DFT results

- GaRb<sub>4</sub>Br<sub>5</sub> (space group I4, no. 79): r²SCAN+rVV10 quadrupole coupling size (Ga) 20.5 MHz, highest NQR line (Ga) 10.3 MHz
- InNi<sub>3</sub>Ge<sub>2</sub> (space group P6/mmm, no. 191): r2SCAN meta-GGA quadrupole coupling size (In) 725 MHz, highest NQR line (In) 121 MHz, field gradient Vzz (Ge) -14.9 ×10²¹ V/m², field gradient's asymmetry (Ge) 0.00, quadrupole coupling size (Ge) 70.4 MHz, highest NQR line (Ge) 11.7 MHz
- GaAuNbTi (space group Pmmm, no. 47): r2SCAN meta-GGA quadrupole coupling size (Nb) 36.7 MHz, highest NQR line (Nb) 5.98 MHz, field gradient Vzz (Ga) -7.46 ×10²¹ V/m², field gradient's asymmetry (Ga) 0.45, quadrupole coupling size (Ga) 30.8 MHz, highest NQR line (Ga) 15.9 MHz
- potassium hexafluororuthenate(V) (space group R-3m, no. 166): r2SCAN meta-GGA quadrupole coupling size (Ru) 7.50 MHz, highest NQR line (Ru) 2.25 MHz, field gradient Vzz (F) 13.7 ×10²¹ V/m², field gradient's asymmetry (F) 0.10
- Rh<sub>5</sub>Zr<sub>2</sub>Ge (space group Pbam, no. 55): r2SCAN meta-GGA quadrupole coupling size (Ge) 26.6 MHz, highest NQR line (Ge) 4.19 MHz
- MnNaGeF<sub>5</sub> (space group C2/c, no. 15): r²SCAN+U quadrupole coupling size (Mn) 22.3 MHz, highest NQR line (Mn) 6.53 MHz, field gradient Vzz (Ge) -11.8 ×10²¹ V/m², field gradient's asymmetry (Ge) 0.14, quadrupole coupling size (Ge) 55.9 MHz, highest NQR line (Ge) 9.31 MHz
- Ru<sub>3</sub>Ti<sub>2</sub>Sc (space group P4/mmm, no. 123): r2SCAN meta-GGA quadrupole coupling size (Ti) 0.356 MHz, highest NQR line (Ti) 0.076 MHz
- InAu<sub>4</sub>Mg<sub>2</sub>Ca (space group R-3m, no. 166): r2SCAN meta-GGA quadrupole coupling size (Mg) 7.99 MHz, highest NQR line (Mg) 2.40 MHz, field gradient Vzz (In) 0.92 ×10²¹ V/m², field gradient's asymmetry (In) 0.00, quadrupole coupling size (In) 17.2 MHz, highest NQR line (In) 2.86 MHz
- Zr<sub>4</sub>As<sub>3</sub> (space group I-43d, no. 220): r2SCAN meta-GGA quadrupole coupling size (As) 60.9 MHz, highest NQR line (As) 30.4 MHz
- Cu<sub>2</sub>CoLa<sub>6</sub> (space group P2<sub>1</sub>/c, no. 14): r2SCAN meta-GGA quadrupole coupling size (Cu) 13.2 MHz, highest NQR line (Cu) 7.17 MHz
- Al<sub>2</sub>Ir<sub>2</sub>NiVTi<sub>2</sub> (space group P-4m2, no. 115): r2SCAN meta-GGA quadrupole coupling size (V) 0.483 MHz, highest NQR line (V) 0.103 MHz, field gradient Vzz (Ni) -0.20 ×10²¹ V/m², quadrupole coupling size (Ni) 0.785 MHz, highest NQR line (Ni) 0.420 MHz
- ScCuLiF<sub>6</sub> (space group P4<sub>2</sub>nm, no. 102): r²SCAN+U quadrupole coupling size (Cu) 163 MHz, highest NQR line (Cu) 82.2 MHz, field gradient Vzz (Sc) 2.69 ×10²¹ V/m², field gradient's asymmetry (Sc) 0.76, quadrupole coupling size (Sc) 14.3 MHz, highest NQR line (Sc) 2.88 MHz
- Be<sub>2</sub>BaCs<sub>2</sub>F<sub>8</sub> (space group R-3m, no. 166): r2SCAN meta-GGA quadrupole coupling size (Ba) 77.1 MHz, highest NQR line (Ba) 38.5 MHz, field gradient Vzz (Be) -0.079 ×10²¹ V/m², field gradient's asymmetry (Be) 0.00, quadrupole coupling size (Be) 0.101 MHz, highest NQR line (Be) 0.051 MHz
- LiTaO3 (space group P4/mbm): r2SCAN meta-GGA quadrupole coupling size (Ta) 314 MHz, highest NQR line (Ta) 67.2 MHz
- Sr2Pd4Ga3Al (space group P-4m2): r2SCAN meta-GGA quadrupole coupling size (Al) 0.834 MHz, highest NQR line (Al) 0.250 MHz
- ZnAu<sub>2</sub>Sr<sub>2</sub> (space group Immm, no. 71): r2SCAN meta-GGA quadrupole coupling size (Zn) 16.9 MHz, highest NQR line (Zn) 5.05 MHz
- Ru<sub>2</sub>LaB<sub>2</sub> (space group I4/mmm, no. 139): r2SCAN meta-GGA quadrupole coupling size (Ru) 175 MHz, highest NQR line (Ru) 52.5 MHz, field gradient Vzz (B) 1.56 ×10²¹ V/m², field gradient's asymmetry (B) 0.00, quadrupole coupling size (B) 1.53 MHz, highest NQR line (B) 0.766 MHz
- LaPbTlBr<sub>6</sub> (space group P-31c, no. 163): r²SCAN+rVV10 quadrupole coupling size (La) 6.62 MHz, highest NQR line (La) 1.42 MHz, field gradient Vzz (Br) -10.2 ×10²¹ V/m², field gradient's asymmetry (Br) 0.74, quadrupole coupling size (Br) 76.3 MHz, highest NQR line (Br) 41.5 MHz
- RbNa2PO4 (space group I-42m): r2SCAN meta-GGA quadrupole coupling size (O) 5.10 MHz, highest NQR line (O) 1.53 MHz
- RhLaGeO (space group P4/nmm, no. 129): r2SCAN meta-GGA quadrupole coupling size (O) 0.365 MHz, highest NQR line (O) 0.109 MHz
- Sc3NiZn (space group Cmcm): r2SCAN meta-GGA quadrupole coupling size (Zn) 3.28 MHz, highest NQR line (Zn) 0.984 MHz
- Sc<sub>6</sub>AsSe<sub>3</sub>S<sub>2</sub> (space group C2/m, no. 12): r2SCAN meta-GGA quadrupole coupling size (S) 0.197 MHz, highest NQR line (S) 0.107 MHz
- RhTiHf<sub>2</sub> (space group P4/mmm, no. 123): r2SCAN meta-GGA quadrupole coupling size (Ti) 25.9 MHz, highest NQR line (Ti) 5.56 MHz, field gradient Vzz (Rh) -9.87 ×10²¹ V/m², field gradient's asymmetry (Rh) 0.00
- lithium lanthanum selenide LiLaSe₂ (space group #166): r²SCAN+rVV10 quadrupole coupling size (La) 14.1 MHz, highest NQR line (La) 3.02 MHz, field gradient Vzz (Se) -0.82 ×10²¹ V/m², field gradient's asymmetry (Se) 0.00
- CrVNb<sub>6</sub> (space group I4/mmm, no. 139): r2SCAN meta-GGA quadrupole coupling size (Cr) 0.596 MHz, highest NQR line (Cr) 0.298 MHz
- Sn<sub>2</sub>ZnSc<sub>2</sub> (space group P4/mbm, no. 127): r2SCAN meta-GGA quadrupole coupling size (Zn) 0.435 MHz, highest NQR line (Zn) 0.130 MHz, field gradient Vzz (Sn) -16.9 ×10²¹ V/m², field gradient's asymmetry (Sn) 0.33
- ordered Hf<sub>0.5</sub>Zr<sub>0.5</sub>In (space group P4/mmm, no. 123): r2SCAN meta-GGA quadrupole coupling size (Zr) 23.9 MHz, highest NQR line (Zr) 7.17 MHz, field gradient Vzz (In) -14.4 ×10²¹ V/m², field gradient's asymmetry (In) 0.01, quadrupole coupling size (In) 268 MHz, highest NQR line (In) 44.7 MHz
- Ga<sub>2</sub>CoGeO<sub>6</sub> (space group C2/c, no. 15): r²SCAN+U quadrupole coupling size (Ga) 22.8 MHz, highest NQR line (Ga) 12.3 MHz, field gradient Vzz (Ge) -7.32 ×10²¹ V/m², field gradient's asymmetry (Ge) 0.09, quadrupole coupling size (Ge) 34.7 MHz, highest NQR line (Ge) 5.78 MHz
- Bi<sub>8</sub>Ni<sub>8</sub>SI (space group P4, no. 75): r2SCAN meta-GGA quadrupole coupling size (I) 376 MHz, highest NQR line (I) 113 MHz
- MgScB<sub>4</sub> (space group Immm, no. 71): r2SCAN meta-GGA quadrupole coupling size (Mg) 3.72 MHz, highest NQR line (Mg) 1.10 MHz, field gradient Vzz (B) 1.12 ×10²¹ V/m², field gradient's asymmetry (B) 0.32, quadrupole coupling size (B) 1.10 MHz, highest NQR line (B) 0.559 MHz
- ZnAu<sub>2</sub>Sb (space group C2/m, no. 12): r2SCAN meta-GGA quadrupole coupling size (Sb) 129 MHz, highest NQR line (Sb) 37.2 MHz
- AlMgLiF<sub>6</sub> (space group P321, no. 150): r2SCAN meta-GGA quadrupole coupling size (Mg) 0.998 MHz, highest NQR line (Mg) 0.266 MHz